{"compound": "rhombohedral yttrium copper selenide Y2CuSe", "space_group": "R-3m", "method": "r2SCAN+rVV10", "bulk elastic modulus [GPa]": 74}
{"compound": "tetragonal Cs2RuClBr5", "space_group": "I4mm", "method": "PET-OMat-S (machine-learned potential)", "bulk elastic modulus [GPa]": 8}